At the LDA level, Pb2CaB6O12 (R-3) (-2.25% biaxial strain in the (0001) plane) shows a m_e* of 2.20 mₑ.

At the r²SCAN level, Ba₆Y₂Ga₄O₁₅ (P2/c, No. 13) shows a m_e* of 0.50 mₑ.

At the AM05 level, PbMgSSe (R-3m, No. 166) shows a m_e* of 0.32 mₑ.

At the r²SCAN+U level, NiSnTeO₆ (P-31c, No. 163) shows a m_e* of 0.27 mₑ.

At the MGGAC level, aluminum monoxycarbide (R-3m, No. 166) shows a m_e* of 0.32 mₑ.

At the r²SCAN level, AgZn2GaS4 (I-42m) shows a m_e* of 0.20 mₑ.

At the r²SCAN level, Mg₃CrH₈ (P2₁2₁2₁, No. 19) shows a m_e* of 3.30 mₑ.

According to PBEsol, CsRbGeF4Br2 (I-4m2) has a m_e* of 0.64 mₑ.

According to r²SCAN+rVV10, SbAs₃Te₆ (P2₁/m, No. 11) has a m_e* of 0.25 mₑ.

At the r²SCAN+rVV10 level, MgUCl6 (C2/m) shows a m_e* of 14.00 mₑ.

According to r²SCAN+rVV10, CuInUSe₃ (Cmcm, No. 63) has a m_e* of 2.40 mₑ.

According to r²SCAN+rVV10, RbDy2Cl7 (Pnma) has a m_e* of 1.40 mₑ.

According to r²SCAN+rVV10, C₃₀H₂₂Co₂N₄O₁₀ (P-1, No. 2) has a m_e* of 35.00 mₑ.

According to r²SCAN+rVV10, potassium selenocyanate (P2₁/c, No. 14) has a m_e* of 0.93 mₑ.

At the EV93 level, SrTiPb₂O₆ (F-43m, No. 216) shows a m_e* of 0.37 mₑ.

At the SCAN level, Rb₃NbO₄ (I-42m, No. 121) (+4.5% (100) biaxial strain) shows a m_e* of 0.60 mₑ.

At the LDA level, magnesium hafnate (Cmcm, No. 63) shows a m_e* of 0.75 mₑ.

At the r²SCAN level, KNa₂Pu₂O₇ (Cmcm, No. 63) shows a m_e* of 4.00 mₑ.

According to r²SCAN-L, Cd4Mg2Se5Te (Cm) has a m_e* of 0.14 mₑ.

At the r²SCAN level, Mg2(PO4)(OH) (Pnma) shows a m_e* of 0.49 mₑ.

According to r²SCAN+rVV10, C₆H₁₁BrO₂ (P2₁/c, No. 14) has a m_e* of 8.70 mₑ.

According to r²SCAN+rVV10, CuF₂·2H₂O (C2/m, No. 12) has a m_e* of 25.00 mₑ.

At the r²SCAN level, AgHg2PO4 (Pbam) shows a m_e* of 0.37 mₑ.

At the r²SCAN level, K₂Al₂H₂O₃ (C2/m, No. 12) shows a m_e* of 1.30 mₑ.